Computed values

- Ge2Ga2Te5 in P-3m1: rev-vdW-DF2 cell volume 245.7 Å³, number of atoms in the cell 9
- monoclinic K$_5$H$_3$F$_2$ in C2/m: DFT-r2SCAN cell volume 414.4 Å³, number of atoms in the cell 20
- orthorhombic LiAlB$_4$C$_4$ in Cmce: DFT-r2SCAN cell volume (Z = 8) 692.8 Å³, volume per atom 8.660 Å³
- Ti6Nb2CN in Fm-3m: DFT-PBEsol cell volume 574.4 Å³, number of formula units Z 4